BaAgAu4Sn2 (space group No. 166) was studied in r2SCAN (remark: metallic, and in good metals electrons carry most of the heat), where its bulk/shear modulus ratio equals 4.12, its longitudinal sound velocity equals 2.76 km s⁻¹, its transverse wave speed cT equals 1.18 km s⁻¹, its average elastic wave velocity vm equals 1.34 km s⁻¹, its Debye temperature θD equals 138 K and its minimum phonon thermal conductivity equals 0.35 W m⁻¹ K⁻¹.

Within r²SCAN+rVV10, InCrTe4 (space group No. 12) (remark: metallic, and in good metals electrons carry most of the heat) is found to have a bulk/shear modulus ratio of 3.51, a longitudinal sound velocity of 3.13 km s⁻¹, a transverse wave speed cT of 1.42 km s⁻¹, an average elastic wave velocity vm of 1.60 km s⁻¹, a Debye temperature θD of 157 K and a minimum phonon thermal conductivity of 0.36 W m⁻¹ K⁻¹.

Within r2SCAN, BaAuInSn2 (space group No. 107) (remark: metallic, and in good metals electrons carry most of the heat) is found to have a bulk/shear modulus ratio of 2.58, a longitudinal sound velocity of 3.22 km s⁻¹, a transverse wave speed cT of 1.62 km s⁻¹, an average elastic wave velocity vm of 1.82 km s⁻¹, a Debye temperature θD of 178 K and a minimum phonon thermal conductivity of 0.39 W m⁻¹ K⁻¹.

NbNi2B4 (space group No. 71) was studied in r2SCAN (remark: metallic, and in good metals electrons carry most of the heat), where its bulk/shear modulus ratio equals 1.91, its longitudinal sound velocity equals 8.21 km s⁻¹, its transverse wave speed cT equals 4.56 km s⁻¹, its average elastic wave velocity vm equals 5.08 km s⁻¹, its Debye temperature θD equals 737 K and its minimum phonon thermal conductivity equals 2.3 W m⁻¹ K⁻¹.